Calculated properties

1. magnesium vanadium oxide Mg2VO4 in I4/mmm: r2SCAN unit cell volume 148.7 Å³, number of atoms in the cell 14, volume per atom 10.62 Å³
2. intermetallic TiAuGa in P6_3/mmc: r2SCAN unit cell volume (Z = 4) 197.3 Å³, volume per atom 16.44 Å³